First-principles data

Within r2SCAN+rVV10, (NO$_2$)B$_2$F$_7$ in C2/c is found to have a conventional cell volume (Z = 4) of 602.9 Å³ and a volume per atom of 12.56 Å³.
VAsP in C2/m was studied in r2SCAN0, where its conventional cell volume (Z = 4) equals 172.7 Å³.